Computed values

Calculations on TaB3 (C2/m, monoclinic) with r2SCAN yield a conventional cell volume of 137.0 Å³ and a number of formula units Z of 4.

Calculations on Li2CdGeO4 (Pmn21, orthorhombic) with PBEsol yield a conventional cell volume (Z = 2) of 186.2 Å³ and a volume per atom of 11.64 Å³.

With PBEsol, we obtain for Pd3PtAl3Ge (R3) a conventional cell volume (hexagonal axes, 24 atoms) of 347.1 Å³.

With r2SCAN, we obtain for YAsS (Pnma, orthorhombic) a conventional cell volume (12 atoms) of 250.1 Å³ and a volume per atom of 20.84 Å³.

With r2SCAN, we obtain for RuTaO4 (C2/m, monoclinic) a conventional cell volume (Z = 4) of 269.3 Å³ and a volume per atom of 11.22 Å³.

Calculations on Al5P2SbAs2 (C2, monoclinic) with r2SCAN yield a conventional cell volume of 460.8 Å³, a number of atoms in the cell of 20 and a volume per atom of 23.04 Å³.

Calculations on ordered In0.4Al0.6P (Imm2, orthorhombic) with GFN1-xTB (tight binding) yield a conventional cell volume of 465.5 Å³ and a number of atoms in the cell of 20.

Calculations on rock-salt neptunium monosulfide with PBEsol yield a conventional cell volume (8 atoms) of 159.0 Å³.

Calculations on B2 NiZn with r2SCAN yield a conventional cell volume (Z = 1) of 23.14 Å³.

Calculations on PbMg5Se4Te2 (P3m1, trigonal) with HSE06 yield a conventional cell volume (Z = 1) of 367.3 Å³.

Calculations on double perovskite LiBa2O6I with r2SCAN yield a conventional cell volume (40 atoms) of 551.1 Å³.

Calculations on NaSbO2(OH)2 (P21212, orthorhombic) with r²SCAN+rVV10 yield a conventional cell volume of 157.3 Å³, a number of formula units Z of 2 and a volume per atom of 9.830 Å³.

With PET-OMat-S (machine-learned potential), we obtain for Cs2RbRhO6 (Fm-3m, cubic) a conventional cell volume (40 atoms) of 836.6 Å³.

Calculations on SrNiPdSn (P-6m2, hexagonal) with SevenNet-0 (machine-learned potential) yield a conventional cell volume (Z = 2) of 181.9 Å³.

Calculations on Mg7Ga3 (P63mc, hexagonal) with r2SCAN yield a conventional cell volume of 416.8 Å³ and a number of atoms in the cell of 20.

Calculations on NiAu2Sn4 (C2/m, monoclinic) with MACE-MPA-0 (machine-learned potential) yield a conventional cell volume of 318.9 Å³ and a number of atoms in the cell of 14.

Calculations on CuPt-type InAlP2 with GFN1-xTB (tight binding) yield a conventional cell volume (hexagonal axes) of 285.5 Å³ and a number of formula units Z of 3.

Calculations on Ba2YRe2Co2Si4 (I-4m2, tetragonal) with r2SCAN yield a conventional cell volume (22 atoms) of 500.9 Å³.

Calculations on Hf2CrN3 (I4/mmm) with PET-OMat-S (machine-learned potential) yield a conventional cell volume (12 atoms) of 131.5 Å³.

With r2SCAN, we obtain for Y3RhIr2Al2Sn (Amm2) a conventional cell volume (18 atoms) of 355.3 Å³.

With PET-OMat-S (machine-learned potential), we obtain for Sr4Rh2Au2CN (I4/mmm) a conventional cell volume of 457.1 Å³, a number of atoms in the cell of 20 and a volume per atom of 22.86 Å³.

With r2SCAN, we obtain for In3Ga3Al2P8 (R3m, rhombohedral) a conventional cell volume (hexagonal axes) of 1072 Å³ and a number of formula units Z of 3.

With r2SCAN, we obtain for TiPd2Ag4 (C2/m, monoclinic) a conventional cell volume (14 atoms) of 228.8 Å³.

With HSE06, we obtain for Cr3Co6In2Ga (Immm, orthorhombic) (remark: doubtful) a conventional cell volume (Z = 2) of 361.8 Å³.